DFT results

When GdScReH6 [F-43m] (element: H) is calculated with PET-OMat, harmonic, at constant volume, on a structure that the potential relaxed and DFT didn't, the MLIP harmonic CV(298 K) is 130.5 J/(mol K).
When ThTi2N4 [R-3m] is calculated with PET-MAD, harmonic, at constant volume, on a structure that the potential relaxed and DFT didn't, the MLIP harmonic CV(298 K) is 131.6 J/(mol K).